Compound	Symmetry	Functional	Result
ZrSi5C4Ge2	R3	DFT (PBEsol)	unit cell volume (hexagonal axes, 36 atoms) 503.3 Å³
D-type Er2S3	-	revPBE	unit cell volume 717.9 Å³; number of atoms in the cell 30